| Crystal | Symmetry | Theory | Result |
|---|---|---|---|
| Co3N | P6322 | r2SCAN | mean phonon frequency (Co) 203 cm-1; mean phonon frequency (N) 529 cm-1 |
| Y2ScSbO7 | Imma, #74 | r2SCAN | mean phonon frequency (Y) 161 cm-1; mean phonon frequency (Sc) 290 cm-1; mean phonon frequency (Sb) 253 cm-1; mean phonon frequency (O) 436 cm-1 |
| Zr2Ti2C3 | C2/m, #12 | r2SCAN | mean phonon frequency (Zr) 208 cm-1; mean phonon frequency (Ti) 284 cm-1; mean phonon frequency (C) 546 cm-1 |
| CeFeGe3 | I4mm | r2SCAN | mean phonon frequency (Ce) 102 cm-1; mean phonon frequency (Fe) 243 cm-1; mean phonon frequency (Ge) 151 cm-1 |
| Cd4TeS3 | R3m, #160 | r2SCAN+rVV10 | mean phonon frequency (Cd) 98 cm-1; mean phonon frequency (Te) 116 cm-1; mean phonon frequency (S) 240 cm-1 |
| Sr4Cu2Fe3O8Se2 | I4/mmm, #139 | r2SCAN | mean phonon frequency 249 cm-1; Debye temperature of the mean phonon frequency 477 K; widest phonon gap 35 cm-1; zero point energy 46.2 meV/atom; isochoric specific heat at 298 K 0.440 J/(g K) |
| ZnSnSbP | I212121 | r2SCAN+rVV10 | mean phonon frequency 169 cm-1; Debye temperature of the mean phonon frequency 324 K; widest phonon gap 68 cm-1; zero point energy 31.4 meV/atom; isochoric specific heat at 298 K 0.276 J/(g K) |
| dicobalt boride (Co2B) | I4/mcm, #140 | r2SCAN | mean phonon frequency (Co) 238 cm-1; mean phonon frequency (B) 472 cm-1 |
| Ba2Y(CO3)2F3 | Pbcn, #60 | r2SCAN | mean phonon frequency (Ba) 105 cm-1; mean phonon frequency (Y) 192 cm-1; mean phonon frequency (C) 1011 cm-1; mean phonon frequency (O) 504 cm-1; mean phonon frequency (F) 246 cm-1 |
| BaBiRuO6 | P312, #149 | r2SCAN | mean phonon frequency (Ba) 87 cm-1; mean phonon frequency (Bi) 143 cm-1; mean phonon frequency (Ru) 255 cm-1; mean phonon frequency (O) 405 cm-1 |
| ScRhTe | F-43m | r2SCAN | mean phonon frequency (Sc) 216 cm-1; mean phonon frequency (Rh) 140 cm-1; mean phonon frequency (Te) 140 cm-1 |
| YAgGe | F-43m, #216 | r2SCAN | mean phonon frequency 134 cm-1; Debye temperature of the mean phonon frequency 257 K; widest phonon gap 11 cm-1; zero point energy 24.9 meV/atom; isochoric specific heat at 298 K 0.267 J/(g K) |
| BaMn3(PO4)3 | Imma, #74 | r2SCAN+U | mean phonon frequency (Ba) 102 cm-1; mean phonon frequency (Mn) 214 cm-1; mean phonon frequency (P) 629 cm-1; mean phonon frequency (O) 493 cm-1 |
| Cu2CdSnTe2Se2 | Fmm2, #42 | r2SCAN+rVV10 | mean phonon frequency (Cu) 118 cm-1; mean phonon frequency (Cd) 96 cm-1; mean phonon frequency (Sn) 132 cm-1; mean phonon frequency (Te) 116 cm-1; mean phonon frequency (Se) 147 cm-1 |
| Li2TaO3 | Immm, #71 | r2SCAN | mean phonon frequency (Li) 381 cm-1; mean phonon frequency (Ta) 154 cm-1; mean phonon frequency (O) 434 cm-1 |
| Ba8SrSb6 | R-3, #148 | r2SCAN+rVV10 | mean phonon frequency (Ba) 73 cm-1; mean phonon frequency (Sr) 75 cm-1; mean phonon frequency (Sb) 88 cm-1 |